Simulation summary

Task: estimate the DFT (r2SCAN) result for ScTa2N3 in P63/mmc.
Answer: unit-cell volume 128.6 Å³ and number of formula units Z 2

Task: estimate the r2SCAN+U+rVV10 result for monoclinic Mn2SnSiO6 in Pm.
Answer: cell volume 942.4 Å³ and number of formula units Z 8

Task: estimate the DFT (r2SCAN) result for In3Ga3AsSb5 in Cm.
Answer: unit-cell volume (24 atoms) 740.3 Å³ and volume per atom 30.85 Å³

Q: What does rev-vdW-DF2 give for tetragonal AgGaTe2 in I-42d?
A: The unit cell volume (Z = 4) is 494.9 Å³.

Task: estimate the DFT (r2SCAN) result for CaCo3SnGe in P-6m2.
Answer: unit-cell volume 95.95 Å³, number of atoms in the cell 6 and volume per atom 15.99 Å³

Q: What does EAM (force field) give for face-centered cubic Pd?
A: The cell volume V is 58.88 Å³ and the number of atoms in the cell is 4.

Q: What does DFT (r2SCAN) give for CuTi6N4 in Cmcm?
A: The unit-cell volume is 487.1 Å³ and the number of formula units Z is 4.

Q: What does DFT (r2SCAN) give for Li5GdAg4 in C2/m?
A: The unit cell volume is 719.6 Å³ and the number of atoms in the cell is 40.

Q: What does hybrid DFT (HSE06) give for NaBVO4 in I-4?
A: The unit cell volume (Z = 2) is 170.5 Å³ and the volume per atom is 12.18 Å³.

Task: estimate the PET-MAD-S 1.6 (machine-learned potential) result for tetragonal CsRbPb2I6 in P4/mmm.
Answer: cell volume (10 atoms) 508.7 Å³

Q: What does GFN1-xTB (tight binding) give for VPd7 in I4/mmm?
A: The conventional cell volume (Z = 2) is 238.2 Å³.

Task: estimate the DFT (PBEsol) result for monoclinic YInSc2Al2N6 in Cm.
Answer: volume of the conventional unit cell 264.3 Å³, number of formula units Z 2 and volume per atom 11.01 Å³